formula & symmetry & system & theory & remark & result \\
\hline
BiMg2O4 & C2/m & - & DFT-r2SCAN & - & hull distance 120 meV/atom; energy of cohesion 4.49 eV/atom; DOS(E_F) 0.18 per eV per atom; Sommerfeld parameter γ from the bare DOS at E_F 2.87 mJ/(mol K²); theoretical density 5.37 g/cc; DFT+SOC formation energy -1.982 eV/atom \\
Hf2Ni3Zn2 & R-3m & - & DFT-r2SCAN & - & hull distance 70 meV/atom; energy of cohesion 4.60 eV/atom; DOS(E_F) 0.43 per eV per atom; Sommerfeld parameter γ from the bare DOS at E_F 7.07 mJ/(mol K²); theoretical density 10.6 g/cc; DFT+SOC formation energy -0.372 eV/atom \\
Sc2CuSi3 & Fmmm & - & DFT-r2SCAN & - & hull distance 17 meV/atom; energy of cohesion 4.97 eV/atom; DOS(E_F) 0.29 per eV per atom; Sommerfeld parameter γ from the bare DOS at E_F 4.14 mJ/(mol K²); theoretical density 4.00 g/cc \\
A15 V3Al & - & - & PBEsol+DMFT & - & γ_el 32.320 mJ/(mol K²) \\
LaTa3O9 & Pnma & - & DFT-r2SCAN & - & vibrational entropy at 50 K 20 J/(mol K); vibrational entropy at 100 K 68 J/(mol K); vibrational entropy at 200 K 170 J/(mol K); vibrational entropy at 298 K 259 J/(mol K); vibrational entropy at 600 K 452 J/(mol K); vibrational entropy at 1000 K 610 J/(mol K) \\
Ba2CaYTe4 & P2/m & - & r²SCAN+rVV10 & - & hull distance 27 meV/atom; energy of cohesion 4.53 eV/atom; DOS(E_F) 0.28 per eV per atom; Sommerfeld parameter γ from the bare DOS at E_F 5.36 mJ/(mol K²); theoretical density 5.30 g/cc; DFT+SOC formation energy -1.899 eV/atom \\
Y2CoIr3Ga4 & P-4m2 & - & DFT-r2SCAN & - & hull distance 81 meV/atom; energy of cohesion 5.26 eV/atom; DOS(E_F) 0.44 per eV per atom; Sommerfeld parameter γ from the bare DOS at E_F 10.4 mJ/(mol K²); theoretical density 10.35 g/cc; DFT+SOC formation energy -0.674 eV/atom \\
SrCdAsH & P63mc & - & DFT-r2SCAN & - & C_V at 50 K 33.6 J/(mol K); C_V at 100 K 58.4 J/(mol K); C_V at 200 K 73.2 J/(mol K); C_V at 298 K 81.2 J/(mol K); C_V at 600 K 92.0 J/(mol K); C_V at 1000 K 96.4 J/(mol K) \\
CsBi3Se5 & Pnma & - & r²SCAN+rVV10, harmonic, at constant volume & - & C_V(298 K) from r2SCAN harmonic phonons 219.6 J/(mol K) \\
Rb2Hg2PuTe4 & C2/m & - & r²SCAN+rVV10 & - & hull distance 57 meV/atom; energy of cohesion 2.76 eV/atom; DOS(E_F) 0.39 per eV per atom; Sommerfeld parameter γ from the bare DOS at E_F 8.28 mJ/(mol K²); theoretical density 6.85 g/cc; DFT+SOC formation energy -0.874 eV/atom \\
Zr2TiV3O2 & Imm2 & - & PBEsol+DMFT & - & γ_el 24.064 mJ/(mol K²) \\
CoNi3Si4 & Pm & double counting: fixed, bands: r2scan, kelvin: 600 & r²SCAN+DMFT at 600 K with a fixed double counting & - & relative DMFT spectral weight of the magnetic ions at the poorer gap edge (taken as 0 for no gap or a gap set by a wide band) 0.00 %; electronic heat capacity coefficient by DMFT 4.8 mJ/(mol K²) \\
La2CuZn & P4/mmm & - & DFT-r2SCAN & - & hull distance 32 meV/atom; energy of cohesion 3.52 eV/atom; DOS(E_F) 1.05 per eV per atom; Sommerfeld parameter γ from the bare DOS at E_F 9.88 mJ/(mol K²); theoretical density 6.65 g/cc \\
PdSe2 & P21/c & - & r²SCAN+rVV10 & - & C_V at 50 K 24.0 J/(mol K); C_V at 100 K 48.6 J/(mol K); C_V at 200 K 66.0 J/(mol K); C_V at 298 K 70.5 J/(mol K); C_V at 600 K 73.8 J/(mol K); C_V at 1000 K 74.4 J/(mol K) \\
melt-quenched amorphous H15N16Si69 (mass density 2.211 g cm⁻³) & - & - & r²SCAN+rVV10 & a learned potential made the glass & vibrational entropy S_vib at 300 K 1.92 k_B per atom; zero-point energy 94.8 meV/atom \\
TiCr5Ga2 & P-4m2 & - & DFT-r2SCAN & - & hull distance 125 meV/atom; energy of cohesion 3.53 eV/atom; DOS(E_F) 0.43 per eV per atom; Sommerfeld parameter γ from the bare DOS at E_F 8.08 mJ/(mol K²); theoretical density 6.44 g/cc \\
SrAg2GaSi & I4mm & - & DFT-r2SCAN & - & hull distance 35 meV/atom; energy of cohesion 3.33 eV/atom; DOS(E_F) 0.35 per eV per atom; Sommerfeld parameter γ from the bare DOS at E_F 4.10 mJ/(mol K²); theoretical density 6.36 g/cc \\
A15 Nb3Ir & - & - & DFT-PBEsol & - & mean linear thermal expansivity at 300 K 5.413 ppm/K; macroscopic Grüneisen parameter at 300 K 1.621; heat capacity at constant pressure (300 K) 97.16 J/(mol K); S(298.15 K) 133.52 J/(mol K) \\
Fe2Pt3 & Fdd2 & - & DFT-r2SCAN & - & hull distance 86 meV/atom; energy of cohesion 5.51 eV/atom; DOS(E_F) 0.65 per eV per atom; Sommerfeld parameter γ from the bare DOS at E_F 7.65 mJ/(mol K²); theoretical density 16 g/cc; DFT+SOC formation energy -0.220 eV/atom \\
Y5Co & C2/m & - & DFT-r2SCAN & - & hull distance 44 meV/atom; energy of cohesion 4.22 eV/atom; DOS(E_F) 0.68 per eV per atom; Sommerfeld parameter γ from the bare DOS at E_F 9.66 mJ/(mol K²); theoretical density 4.83 g/cc \\
ZrTi2N3 & P4/mmm & - & PBEsol+DMFT & - & γ_el 6.450 mJ/(mol K²) \\
Ru2GaB2 & I4/mmm & - & DFT-r2SCAN & - & hull distance 70 meV/atom; energy of cohesion 5.87 eV/atom; DOS(E_F) 0.38 per eV per atom; Sommerfeld parameter γ from the bare DOS at E_F 4.50 mJ/(mol K²); theoretical density 9.04 g/cc \\
CrCo5Al6 & Cmmm & - & DFT-r2SCAN & - & hull distance 34 meV/atom; energy of cohesion 4.51 eV/atom; DOS(E_F) 0.22 per eV per atom; Sommerfeld parameter γ from the bare DOS at E_F 6.2 mJ/(mol K²); theoretical density 5.94 g/cc \\
Sr2CaO3 & P-3m1 & - & DFT-r2SCAN & - & lowest optical-branch frequency at the BZ center (negative for an imaginary mode) 101.0 cm^-1; mean linear thermal expansivity at 300 K 12.01 ppm/K; linear thermal expansion coefficient perpendicular to the c axis at 300 K 12.18 ppm/K; linear expansion coefficient α_∥c at 300 K 11.67 ppm/K; macroscopic Grüneisen parameter at 300 K 1.592; heat capacity at constant pressure (300 K) 134.04 J/(mol K) \\
YB & Cmcm & - & r²SCAN+rVV10 & - & vibrational entropy at 50 K 3.6 J/(mol K); vibrational entropy at 100 K 13.2 J/(mol K); vibrational entropy at 200 K 31.2 J/(mol K); vibrational entropy at 298 K 45.6 J/(mol K); vibrational entropy at 600 K 75.6 J/(mol K); vibrational entropy at 1000 K 100.0 J/(mol K) \\
RbTbCdTe3 & Cmcm & - & r²SCAN+rVV10 & - & C_V at 50 K 88.8 J/(mol K); C_V at 100 K 127.8 J/(mol K); C_V at 200 K 143.4 J/(mol K); C_V at 298 K 147.0 J/(mol K); C_V at 600 K 148.8 J/(mol K); C_V at 1000 K 149.4 J/(mol K) \\
FeAgZn2 & R-3m & - & DFT-r2SCAN & - & hull distance 88 meV/atom; energy of cohesion 2.57 eV/atom; DOS(E_F) 0.38 per eV per atom; Sommerfeld parameter γ from the bare DOS at E_F 3.64 mJ/(mol K²); theoretical density 8.54 g/cc \\
CaPdPt2 & R-3m & - & DFT-r2SCAN & - & hull distance 5 meV/atom; energy of cohesion 5.17 eV/atom; DOS(E_F) 0.59 per eV per atom; Sommerfeld parameter γ from the bare DOS at E_F 5.60 mJ/(mol K²); theoretical density 12.17 g/cc; DFT+SOC formation energy -0.763 eV/atom \\
RePCl9 & P-1 & - & r²SCAN+rVV10 & - & C_V at 50 K 87 J/(mol K); C_V at 100 K 156 J/(mol K); C_V at 200 K 219 J/(mol K); C_V at 298 K 243 J/(mol K); C_V at 600 K 265 J/(mol K); C_V at 1000 K 271 J/(mol K) \\
La3InO6 & Cmc21 & - & DFT-r2SCAN & - & C_V at 50 K 45 J/(mol K); C_V at 100 K 106 J/(mol K); C_V at 200 K 180 J/(mol K); C_V at 298 K 211 J/(mol K); C_V at 600 K 238 J/(mol K); C_V at 1000 K 245 J/(mol K) \\
Au2AgNiIn2 & C2 & +2% biaxial strain in the (010) plane & PBEsol+DMFT & - & γ_el 7.962 mJ/(mol K²) \\
Zr2FeIr3Si4 & P-4m2 & - & DFT-r2SCAN & - & hull distance 76 meV/atom; energy of cohesion 6.46 eV/atom; DOS(E_F) 0.44 per eV per atom; Sommerfeld parameter γ from the bare DOS at E_F 10.3 mJ/(mol K²); theoretical density 9.98 g/cc; DFT+SOC formation energy -0.846 eV/atom \\